Calculated properties

formula & symmetry & case & functional & result \\
\hline
NdMg$_{4}$Ga$_{2}$ & P4$_{2}$/mnm, No. 136 & (211) slab & DFT (r2SCAN) & work function 3.67 eV \\
K$_{2}$RaTa$_{2}$O$_{7}$ & I4/mmm, No. 139 & - & hybrid DFT (HSE06) & calculated band gap 3.43 eV \\
MgPb$_{4}$Se$_{5}$ & C2/m, No. 12 & - & DFT (r2SCAN) & lowest optical phonon at the zone centre (negative if imaginary) 39.16 cm⁻¹ \\
Rb$_{2}$SnTe$_{3}$O$_{12}$ & R$\bar{3}$m, No. 166 & - & hybrid DFT (HSE06) & calculated band gap 2.79 eV \\